DFT results

| Formula | Space group | System | Theory | Maximum absolute site-resolved orbital moment m_orb [μ_B] |
|---|---|---|---|---|
| CsOsBr6 | R-3m, no. 166 | under 4 GPa pressure | rVV10+SOC | 0.014 |